## Ge2 Hf1 O8 Ti1 (P2)
HSE12+SOC results
calculated widest DOS gap near the Fermi level EF: 4.945 eV
calculated HOMO-LUMO energy gap ΔEHL: 4.945 eV